Calculated properties

optB88-vdW run on Mg2SiGeN4 (Pc) (remark: doubtful: it includes the strain energy of another functional's geometry) finished: energy of mixing from MgSiN2 and MgGeN2 in the Pna21 structure = 3.500 meV/atom